Calculated properties

crystal & space group & system & method & remark & result \\
\hline
NaCuO2 & C2/m & - & r²SCAN+U & - & density 4.34 g/cm³; energy above competing phases -62 meV/atom \\
Ba₃TiNb₄O₁₅ & Pc & - & r²SCAN & - & distance to the next valence band 0.00 eV \\
C54-TiSi₂(010) contact on Si(001) with Sn_Si at the interface & - & 1.35×10¹⁴ atoms/cm² & r²SCAN & an idealized interface; this method failed its lab check & shift of the electron barrier (doped less clean) -0.02 eV \\
Rb₃KIn₄Sb₄H₄ & R3m & - & optB88-vdW & doubtful & hole mass (harmonic mean over directions) 0.112 m_e \\
ordered Rb₀.₇₅K₀.₂₅H & Cmmm & - & PET-OMat-S (machine-learned potential) & - & formation energy -0.18 eV/atom \\
PdPt3Ag2 & P-3m1 & - & r²SCAN & - & mean Bader basin volume (Pd) 14.4 Å³; mean Bader basin volume (Pt) 16.9 Å³; mean Bader basin volume (Ag) 14.6 Å³ \\
BaMoO₄Cl & C2/m & - & r²SCAN+rVV10 & - & electron density of states mass 14 m_e; effective density of conduction states at 300 K 1.4e+21 per cm³; distance to the next conduction band 1.87 eV; hole mass 2.6 m_e; hole density of states mass 3.5 m_e; effective density of valence states at 300 K 1.7e+20 per cm³ \\
Mn₅Co & Cmmm & - & r²SCAN & - & shear modulus 62.8 GPa; Young's modulus 154 GPa; Poisson ratio 0.23; density 6.80 g/cm³; hydrostatic bulk modulus 94.0 GPa; universal anisotropy index 2.4 \\
K₂Mn(SO₄)F₃ & P2₁/c & - & r²SCAN+U shifted to the HSE06 gap & - & refractive index at 589 nm (at 28° from a) 1.51; refractive index at 589 nm (along b) 1.56; refractive index at 589 nm (at 31° from c) 1.59 \\
Ag4Al & P213 & - & r²SCAN & - & field gradient Vzz (Al) 0.21 ×10²¹ V/m²; field gradient's asymmetry (Al) 0.00; quadrupole coupling size (Al) 0.733 MHz; highest NQR line (Al) 0.220 MHz \\
WO₂F & C2/c & - & r²SCAN+U & - & electron effective mass 0.48 m_e \\
C₂₀H₁₄ClNO₄ & P1̄ & - & r²SCAN+rVV10 & - & hole mass (along b) 5.1 m_e; hole mass (at 4° from the normal to the bc plane) 36 m_e \\